When Mg₄PbSiO₈ in No. 156 is calculated with HSE06+BSE, the binding energy of the lowest zero-momentum exciton is 1.047 eV and the E_opt (first bright exciton) is 2.786 eV.
We ran HSE06+BSE on the Cs₃H₂F(001) surface in No. 71 (6.5 Å thick film) and found that its binding energy of the lowest zero-momentum exciton is 1.492 eV and its E_opt (first bright exciton) is 1.566 eV.